| compound | symmetry | theory | remark | mean atomic volume [Å^3/atom] |
|---|---|---|---|---|
| monoclinic ordered LaTa0.5Nb0.5O4 | P2, monoclinic | MACE-MPA-0 (machine-learned potential) | - | 14.1 |
| rhombohedral Ge3Ir2Te3 | R-3, rhombohedral | r²SCAN+rVV10 | - | 22.6 |
| hexagonal Fe2Mo | P63/mmc, hexagonal | MACE-MPA-0 (machine-learned potential) | - | 12.2 |
| Y2PtAu | P4/mmm | DFT (PBEsol) | doubtful: two programs disagree under PBEsol | 21.5 |